First-principles data

[DFT-r2SCAN] monoclinic Y2NiCu2 (C2/m): average net Bader charge per Y atom = 1.58 e, average net Bader charge per Ni atom = -1.04 e, average net Bader charge per Cu atom = -1.06 e
[r2SCAN+U] CuFe(PO4)2 (P21/m): average net Bader charge per Cu atom = 1.39 e, average net Bader charge per Fe atom = 2.04 e, average net Bader charge per P atom = 3.87 e, average net Bader charge per O atom = -1.40 e
[r2SCAN+U] monoclinic Ba2CaAg2CuF14 (C2/c): average net Bader charge per Ag atom = 1.56 e, average net Bader charge per Ba atom = 1.77 e, average net Bader charge per Ca atom = 1.70 e, average net Bader charge per Cu atom = 1.46 e, average net Bader charge per F atom = -0.70 e
[r2SCAN+rVV10] orthorhombic CoTaTe4 (Pmn21): average net Bader charge per Co atom = 0.05 e, average net Bader charge per Ta atom = 1.37 e, average net Bader charge per Te atom = -0.36 e